Calculated properties

Ta2Fe3Ir intermetallic (space group P6_3/mmc) by r2SCAN -> magnitude of m_s(Fe) with SOC 2.61 Bohr magnetons
Ti2Te3 (space group R-3c) by r²SCAN+rVV10 -> magnitude of m_s(Ti) with SOC 0.96 Bohr magnetons, net spin moment μ_S from a spin-orbit calculation 2.03 μB per formula unit
Am3CmV4O16 (space group C222) by r2SCAN -> magnitude of m_s(Am) with SOC 5.23 Bohr magnetons, size of the spin moment μ_S per curium atom with spin-orbit interaction included 6.26 Bohr magnetons, net spin moment μ_S from a spin-orbit calculation 1.02 μB per formula unit
yttrium manganese protactinium oxide (YMnPaO6) (space group P312) by r²SCAN+U -> magnitude of m_s(Mn) with SOC 2.65 Bohr magnetons
MnIrPt6 (space group C2/m) by r2SCAN -> magnitude of m_s(Mn) with SOC 4.00 Bohr magnetons, magnitude of m_s(Ir) with SOC 0.20 Bohr magnetons
YHf2Co9 intermetallic (space group R-3m) by r2SCAN -> magnitude of m_s(Y) with SOC 0.21 Bohr magnetons, magnitude of m_s(Hf) with SOC 0.35 Bohr magnetons, net spin moment μ_S from a spin-orbit calculation 11.55 μB per formula unit
Co3Pt intermetallic (space group I4/mmm) by r2SCAN -> magnitude of m_s(Pt) with SOC 0.37 Bohr magnetons, net spin moment μ_S from a spin-orbit calculation 6.22 μB per formula unit
manganese iron iridium silicide (MnFe4IrSi2) (space group P-4m2) by r2SCAN -> magnitude of m_s(Mn) with SOC 2.60 Bohr magnetons, net spin moment μ_S from a spin-orbit calculation 12.01 μB per formula unit
cesium plutonium fluoride (CsPu3F9) (space group Amm2) by r2SCAN -> magnitude of m_s(Pu) with SOC 4.33 Bohr magnetons, net spin moment μ_S from a spin-orbit calculation 15.59 μB per formula unit
zinc iron iridium oxide (ZnFeIrO6) (space group P-31c) by r2SCAN -> magnitude of m_s(Fe) with SOC 2.07 Bohr magnetons, magnitude of m_s(Ir) with SOC 0.71 Bohr magnetons, magnitude of m_s(O) with SOC 0.20 Bohr magnetons
PbCuP2O7 (space group P2_1/c) by r2SCAN -> magnitude of m_s(Cu) with SOC 0.72 Bohr magnetons
radium yttrium iridium oxide (Ra2YIrO6) (space group Fm-3m) by r2SCAN -> magnitude of m_s(Ir) with SOC 0.77 Bohr magnetons, net spin moment μ_S from a spin-orbit calculation 1.82 μB per formula unit
NiPt2 (space group Pnma) by r2SCAN -> magnitude of m_s(Ni) with SOC 1.05 Bohr magnetons, magnitude of m_s(Pt) with SOC 0.28 Bohr magnetons, net spin moment μ_S from a spin-orbit calculation 1.53 μB per formula unit
CePtSb (space group F-43m) by r²SCAN+rVV10 -> magnitude of m_s(Ce) with SOC 0.89 Bohr magnetons, net spin moment μ_S from a spin-orbit calculation 0.99 μB per formula unit
Li4CuPu3S8 (space group R-3m) by r2SCAN -> magnitude of m_s(Cu) with SOC 0.21 Bohr magnetons, magnitude of m_s(Pu) with SOC 4.14 Bohr magnetons, net spin moment μ_S from a spin-orbit calculation 12.53 μB per formula unit
UFeGa (space group P-62m) by r2SCAN -> magnitude of m_s(U) with SOC 1.93 Bohr magnetons, magnitude of m_s(Fe) with SOC 2.12 Bohr magnetons, net spin moment μ_S from a spin-orbit calculation 0.44 μB per formula unit
thallium neptunium chloride (TlNpCl6) (space group P-31c) by r²SCAN+U -> magnitude of m_s(Np) with SOC 2.07 Bohr magnetons, net spin moment μ_S from a spin-orbit calculation 1.90 μB per formula unit
Tl2PbRuF8 (space group P2/m) by r2SCAN -> magnitude of m_s(Ru) with SOC 1.12 Bohr magnetons
barium indium telluride (Ba5InTe6) (space group C2/m) by r²SCAN+rVV10 -> magnitude of m_s(In) with SOC 0.25 Bohr magnetons
cerium plutonium oxide (CePuO4) (space group R-3m) by r²SCAN+U -> magnitude of m_s(Pu) with SOC 3.48 Bohr magnetons, net spin moment μ_S from a spin-orbit calculation 3.85 μB per formula unit
Tl3PaPu2Te6 (space group C2/m) by r²SCAN+rVV10 -> magnitude of m_s(Pa) with SOC 1.07 Bohr magnetons, magnitude of m_s(Pu) with SOC 5.02 Bohr magnetons
hafnium iron antimonide (Hf5FeSb2) (space group I4/mcm) by r2SCAN -> magnitude of m_s(Fe) with SOC 2.51 Bohr magnetons, net spin moment μ_S from a spin-orbit calculation 2.50 μB per formula unit
RhPd5Pt4 intermetallic (space group C2/m) by r2SCAN -> magnitude of m_s(Rh) with SOC 1.06 Bohr magnetons, magnitude of m_s(Pd) with SOC 0.30 Bohr magnetons, magnitude of m_s(Pt) with SOC 0.28 Bohr magnetons, net spin moment μ_S from a spin-orbit calculation 3.55 μB per formula unit
tetragonal PbVO3 by r²SCAN+U -> magnitude of m_s(V) with SOC 0.71 Bohr magnetons
Ce2PuZrN4 (space group P2/m) by r2SCAN -> magnitude of m_s(Pu) with SOC 3.90 Bohr magnetons
cerium tantalum tungsten nitride (Ce2TaWN6) (space group P2_1/c) by r2SCAN -> magnitude of m_s(Ce) with SOC 0.08 Bohr magnetons
strontium hafnium niobium oxide (Sr2HfNbO6) (space group P4/mmm) by r2SCAN -> magnitude of m_s(Nb) with SOC 0.25 Bohr magnetons
cobalt manganese telluride (Co2MnTe3) (space group P2_1/m) by r²SCAN+rVV10 -> magnitude of m_s(Mn) with SOC 3.89 Bohr magnetons
calcium ruthenium tin nitride (Ca2RuSnN) (space group P4/mmm) by r2SCAN -> magnitude of m_s(Ru) with SOC 0.30 Bohr magnetons
potassium plutonium tin chloride (KPu2SnCl8) (space group P2/m) by r²SCAN+U -> magnitude of m_s(Pu) with SOC 4.97 Bohr magnetons, net spin moment μ_S from a spin-orbit calculation 10.73 μB per formula unit
CrMn3Pt12 intermetallic (space group P4/mmm) by r2SCAN -> magnitude of m_s(Cr) with SOC 2.99 Bohr magnetons, magnitude of m_s(Mn) with SOC 4.06 Bohr magnetons, net spin moment μ_S from a spin-orbit calculation 16.39 μB per formula unit
Co2Ni5Pt5 intermetallic (space group C2/m) by r2SCAN -> magnitude of m_s(Co) with SOC 2.16 Bohr magnetons, magnitude of m_s(Ni) with SOC 0.87 Bohr magnetons, magnitude of m_s(Pt) with SOC 0.37 Bohr magnetons, net spin moment μ_S from a spin-orbit calculation 9.85 μB per formula unit